Computed values

Y₃AgSiS₇ [P6₃], absolute temperature 600 K
functional: DFT (r2SCAN)
κL along a: 0.77 W/(m·K)
lattice thermal conductivity κl in the b direction: 0.77 W/(m·K)
lattice thermal conductivity κl in the c direction: 1.4 W/(m·K)